1. Ni2Fe2O3(SeO3)2 in P321: r2SCAN+U+rVV10 conventional cell volume 178.9 Å³, number of atoms in the cell 15
2. C14H10N4S2 in P21/c: r2SCAN+rVV10 conventional cell volume 618.6 Å³, number of atoms in the cell 60, volume per atom 10.31 Å³
3. PbMgSeTe in R3m: PBEsol conventional cell volume (hexagonal axes, 12 atoms) 323.0 Å³, volume per atom 26.92 Å³
4. MgNb4O10 in P1: r2SCAN conventional cell volume (Z = 1) 177.2 Å³